DFT results

Crystal	Symmetry	Case	observed	Functional	Remark	Result
L12 Ni3Ga	-	-	Ni3Ga (Pm-3m): saturation moment per atom = 0.029 μB (doped with 0.1 at.% Fe; printed per Fe atom, magnetization)	LDA	-	net spin moment 0.00 μB/atom
Na3Li3MnCl8	R-3m	-	-	r2SCAN+U	-	average electron effective mass 18.00 m0
alpha-Al2O3	-	defect pair of C substituting for Al and a missing O atom	-	PBE0	C_Al–v_O(-2) can rearrange into a lower defect; C_Al–v_O can rearrange into a lower defect; the host may rearrange around C_Al(-2)	pair binding energy (C_Al′′ + v_O^× ⇌ (C_Al–v_O)′′, positive = bound) 2.14 eV
CdB2PbO6	R-3, No. 148	+2.4% biaxial strain in the (10-10) plane	-	PBEsol	-	static dielectric constant ε0 12.5